First-principles data

orthorhombic BaReO4Cl [Pmn2_1, no. 31]
functional: r²SCAN
electron mass (along c): 6.6 m_e
electron mass (along a): 14 m_e

CrSO4·3H2O [Cc]
functional: r2SCAN+U
electron mass (at 2° from c): 5.3 m_e